{"compound": "Fe2Rb3S4", "space_group": "Pnma", "method": "r2SCAN+rVV10", "energy above the hull (EAH) [meV per atom]": 0.0, "atomization energy per atom [eV atom⁻¹]": 3.86, "theoretical density [g/cc]": 3.42}